Within r2SCAN+rVV10 with HSE06 band edges, a V_Cd center in orthorhombic Cd2HgTe3 [Cmc2_1] (in the growth that favours it most) (remark: further charges may be stable) is found to have a formation energy with Fermi level at valence band top (charge -2) of 2.07 eV. Ga2SiO4F2 [Pnma] was studied in hybrid DFT (HSE06), where its theoretical least direct gap equals 6.13 eV and its theoretical band gap with spin-orbit coupling equals 6.13 eV. Ce4AmN5 [I4/mmm] was studied in DFT (r2SCAN), where its states at the Fermi level equals 0.82 per eV per atom. the (10-16) trigonal Se4SnZr surface [P-3m1] was studied in DFT (r2SCAN), where its surface energy equals 0.3 J/m². Within r2SCAN+rVV10, F-43m BeTe(110) on Pnnm InS(010) is found to have a work of separation of 0.92 J/m², a shortest distance across of 2.02 Å and an interface dipole of -0.98 eV. Within DFT (r2SCAN), Ti6C3ON2 [C2/m] is found to have a quadrupole coupling size (N) of 0.144 MHz and a highest NQR line (N) of 0.139 MHz. orthorhombic distrontium copper trioxide [Immm] (+2.4% biaxial strain in the (001) plane) was studied in DFT-PBEsol, where its lowest optical phonon at the zone centre (negative if imaginary) equals 115.9 cm⁻¹. hexagonal CoMn3 [P6_3/mmc] was studied in PET-OMat-S (machine-learned potential), where its volume equals 11 Å³ per atom. Within M06-HF, cubic caesium auride oxide [Pm-3m] is found to have a theoretical smallest direct gap of 6.665 eV. Within DFT (r2SCAN), cubic BRh6Y2 [Fm-3m] is found to have a colour CIELAB (L*) of 75, a colour CIELAB (a*) of -6, a colour CIELAB (b*) of -8 and a colour CIELAB (C*) of 11. Within DFT (r2SCAN), trigonal Li3P2Pr [P-3m1] is found to have an electron density of states mass of 0.85 m_e, an effective density of conduction states at 300 K of 2e+19 per cm³, a distance to the next conduction band of 2.52 eV, a hole mass of 0.39 m_e, a hole density of states mass of 0.61 m_e and an effective density of valence states at 300 K of 1.2e+19 per cm³. Within DFT (r2SCAN), the (001) orthorhombic IrScY surface [Pnma] (17.1 Å film) is found to have a work function of 3.0 eV.